Calculated properties

formula, symmetry, theory, refractive index from the r2SCAN meta-GGA, Δn (r2SCAN)
LiGaGe2Se6, "Cc, no. 9", "r2SCAN, on the structure from HSEsol, of the electrons alone, at long wavelengths", 2.447, 0.120